formula, symmetry, system, theory, remark, energy of substitution [eV]
tantalum aluminum carbide Ta5Al3C, "P-31m, #162", "In replacing Al, site fraction 1/18", BEEF-vdW, doubtful: it includes the strain energy of another functional's geometry, 1.54
In6P2As3Sb, P3m1, "Sn substituting for P (site 1 of 2), 1 in 6", r²SCAN, doubtful, 0.70
NaCl-type tin(II) telluride, -, "Ti replacing Sn, site fraction 1/16", GGA-PBEsol, -, 0.36
calcium yttrium sulfide CaYS2, "P63/mmc, #194", "Zr replacing Ca, site fraction 1/8", GGA-PBEsol, -, 1.53